r2SCAN run on ZrPtGa5 (space group P4/mmm) finished: convex hull distance ΔE_hull = 66 meV/atom, atomisation energy per atom = 4.15 eV per atom, density of states at the Fermi level = 0.37 per eV per atom, unrenormalised electronic heat capacity coefficient = 6.09 mJ/(mol K²), density = 8.69 g/cm3, SOC-corrected formation energy = -0.496 eV per atom
r2SCAN run on Ag5TeSe4 (space group P-1) finished: convex hull distance ΔE_hull = 104 meV/atom, atomisation energy per atom = 2.68 eV per atom, density of states at the Fermi level = 0.12 per eV per atom, unrenormalised electronic heat capacity coefficient = 2.8 mJ/(mol K²), density = 6.88 g/cm3, SOC-corrected formation energy = 0.000 eV per atom
r2SCAN run on Hf2Ni3Sn2 (space group R3m) finished: convex hull distance ΔE_hull = 83 meV/atom, atomisation energy per atom = 5.26 eV per atom, density of states at the Fermi level = 0.40 per eV per atom, unrenormalised electronic heat capacity coefficient = 6.58 mJ/(mol K²), density = 10.95 g/cm3, SOC-corrected formation energy = -0.520 eV per atom
r2SCAN run on Hf2ZrIr2CuAl3 (space group Amm2) finished: convex hull distance ΔE_hull = 25 meV/atom, atomisation energy per atom = 6.08 eV per atom, density of states at the Fermi level = 0.26 per eV per atom, unrenormalised electronic heat capacity coefficient = 5.49 mJ/(mol K²), density = 10.71 g/cm3, SOC-corrected formation energy = -0.823 eV per atom
r2SCAN run on Sc6As2P3S (space group C2/m) finished: convex hull distance ΔE_hull = 6 meV/atom, atomisation energy per atom = 5.35 eV per atom, density of states at the Fermi level = 0.17 per eV per atom, unrenormalised electronic heat capacity coefficient = 4.8 mJ/(mol K²), density = 3.93 g/cm3
r2SCAN run on Ba5RhAu2O (space group Cmc2_1) finished: convex hull distance ΔE_hull = 36 meV/atom, atomisation energy per atom = 3.82 eV per atom, density of states at the Fermi level = 0.55 per eV per atom, unrenormalised electronic heat capacity coefficient = 11.70 mJ/(mol K²), density = 6.49 g/cm3, SOC-corrected formation energy = -0.996 eV per atom
r2SCAN run on La4Ir7Ge6 (space group Im-3m) finished: convex hull distance ΔE_hull = 77 meV/atom, atomisation energy per atom = 6.04 eV per atom, density of states at the Fermi level = 0.43 per eV per atom, unrenormalised electronic heat capacity coefficient = 17.3 mJ/(mol K²), density = 12.15 g/cm3, SOC-corrected formation energy = -0.793 eV per atom
r2SCAN+U run on NiAu2ScO6 (space group C2/c) finished: convex hull distance ΔE_hull = 161 meV/atom, density of states at the Fermi level = 0.29 per eV per atom, unrenormalised electronic heat capacity coefficient = 6.7 mJ/(mol K²), density = 7.93 g/cm3, SOC-corrected formation energy = -1.226 eV per atom
r2SCAN run on Pt12Al3Sb (space group P4/mmm) finished: convex hull distance ΔE_hull = 23 meV/atom, atomisation energy per atom = 5.69 eV per atom, density of states at the Fermi level = 0.44 per eV per atom, unrenormalised electronic heat capacity coefficient = 16.6 mJ/(mol K²), density = 17.39 g/cm3, SOC-corrected formation energy = -0.568 eV per atom
r2SCAN+rVV10 run on Pt2CrS6 (space group C2/m) finished: convex hull distance ΔE_hull = 76 meV/atom, atomisation energy per atom = 4.34 eV per atom, density of states at the Fermi level = 0.36 per eV per atom, unrenormalised electronic heat capacity coefficient = 7.56 mJ/(mol K²), density = 6.19 g/cm3, SOC-corrected formation energy = -0.518 eV per atom
r2SCAN+rVV10 run on KAg3VTe4 (space group R3m) finished: convex hull distance ΔE_hull = 117 meV/atom, atomisation energy per atom = 3.18 eV per atom, density of states at the Fermi level = 0.34 per eV per atom, unrenormalised electronic heat capacity coefficient = 7.11 mJ/(mol K²), density = 5.48 g/cm3, SOC-corrected formation energy = -0.350 eV per atom
r2SCAN run on WPd2 (space group I4/mmm) finished: convex hull distance ΔE_hull = 56 meV/atom, atomisation energy per atom = 5.41 eV per atom, density of states at the Fermi level = 0.74 per eV per atom, unrenormalised electronic heat capacity coefficient = 5.22 mJ/(mol K²), density = 14.61 g/cm3, SOC-corrected formation energy = -0.013 eV per atom
r2SCAN run on TbCuGe (space group P6_3mc) finished: convex hull distance ΔE_hull = 0.0 meV/atom, density of states at the Fermi level = 0.22 per eV per atom, unrenormalised electronic heat capacity coefficient = 1.53 mJ/(mol K²), density = 8.56 g/cm3
r2SCAN run on Ca6BiO8 (space group Fm-3m) finished: convex hull distance ΔE_hull = 51 meV/atom, atomisation energy per atom = 5.27 eV per atom, density of states at the Fermi level = 0.21 per eV per atom, unrenormalised electronic heat capacity coefficient = 7.3 mJ/(mol K²), density = 4.29 g/cm3, SOC-corrected formation energy = -2.741 eV per atom
r2SCAN run on NiPd2 (space group I4/mmm) finished: convex hull distance ΔE_hull = 4 meV/atom, atomisation energy per atom = 4.30 eV per atom, density of states at the Fermi level = 0.84 per eV per atom, unrenormalised electronic heat capacity coefficient = 5.97 mJ/(mol K²), density = 11.03 g/cm3
r2SCAN run on La2ZnGe2 (space group C2/m) finished: convex hull distance ΔE_hull = 31 meV/atom, atomisation energy per atom = 4.25 eV per atom, density of states at the Fermi level = 0.44 per eV per atom, unrenormalised electronic heat capacity coefficient = 5.20 mJ/(mol K²), density = 6.52 g/cm3
r2SCAN run on Ag6Zn5Ga (space group Cmmm) finished: convex hull distance ΔE_hull = 34 meV/atom, atomisation energy per atom = 2.30 eV per atom, density of states at the Fermi level = 0.23 per eV per atom, unrenormalised electronic heat capacity coefficient = 6.5 mJ/(mol K²), density = 9.23 g/cm3
r2SCAN run on Sc4Ag2ZnAl (space group R-3m) finished: convex hull distance ΔE_hull = 10 meV/atom, atomisation energy per atom = 3.71 eV per atom, density of states at the Fermi level = 0.69 per eV per atom, unrenormalised electronic heat capacity coefficient = 13.04 mJ/(mol K²), density = 5.17 g/cm3
r2SCAN run on shandite-type Rh3Pb2S2 finished: convex hull distance ΔE_hull = 0.0 meV/atom, atomisation energy per atom = 4.45 eV per atom, density of states at the Fermi level = 0.50 per eV per atom, unrenormalised electronic heat capacity coefficient = 8.26 mJ/(mol K²), density = 9.82 g/cm3, SOC-corrected formation energy = -0.433 eV per atom; vs experiment: density 9.74 g/cm³ (rhodplumsite)
r2SCAN run on La2Pd2Pb (space group P4/mbm) finished: convex hull distance ΔE_hull = 0.0 meV/atom, atomisation energy per atom = 4.68 eV per atom, density of states at the Fermi level = 0.52 per eV per atom, unrenormalised electronic heat capacity coefficient = 6.15 mJ/(mol K²), density = 9.16 g/cm3, SOC-corrected formation energy = -0.911 eV per atom
r2SCAN run on MgCu9Sb2 (space group R-3m) finished: convex hull distance ΔE_hull = 142 meV/atom, atomisation energy per atom = 3.43 eV per atom, density of states at the Fermi level = 0.25 per eV per atom, unrenormalised electronic heat capacity coefficient = 7.1 mJ/(mol K²), density = 7.95 g/cm3, SOC-corrected formation energy = 0.059 eV per atom
r2SCAN+rVV10 run on TlAg2ZrBr8 (space group P2/m) finished: convex hull distance ΔE_hull = 55 meV/atom, atomisation energy per atom = 3.15 eV per atom, density of states at the Fermi level = 0.14 per eV per atom, unrenormalised electronic heat capacity coefficient = 4.1 mJ/(mol K²), density = 5.29 g/cm3, SOC-corrected formation energy = -0.928 eV per atom
r2SCAN run on Mg4Pt3Au (space group R-3m) finished: convex hull distance ΔE_hull = 33 meV/atom, atomisation energy per atom = 4.22 eV per atom, density of states at the Fermi level = 0.32 per eV per atom, unrenormalised electronic heat capacity coefficient = 6.08 mJ/(mol K²), density = 11.44 g/cm3, SOC-corrected formation energy = -0.770 eV per atom
r2SCAN run on La2Co3IrP4 (space group P-4m2) finished: convex hull distance ΔE_hull = 54 meV/atom, atomisation energy per atom = 5.26 eV per atom, density of states at the Fermi level = 0.47 per eV per atom, unrenormalised electronic heat capacity coefficient = 11.0 mJ/(mol K²), density = 8.25 g/cm3, SOC-corrected formation energy = -0.989 eV per atom